First-principles data

When ordered Rb<sub>1.5</sub>Na<sub>0.5</sub>AgH<sub>3</sub> (P-3m1) is calculated with r2SCAN + SOC, the valence-band spin splitting is 0.00 meV, the valence-band linear Rashba/Dresselhaus spin-splitting coefficient is 0.00 eV Å, the spin splitting of the conduction band is 0.00 meV and the spin-splitting parameter α of the conduction band is 0.00 eV Å.
When La<sub>6</sub>RhZn (I4/mmm) is calculated with r2SCAN, the occupation n_3d per Zn atom is 9.9 and the centroid of the occupied Zn 3d PDOS (E<sub>F</sub> = 0) is -7.39 eV.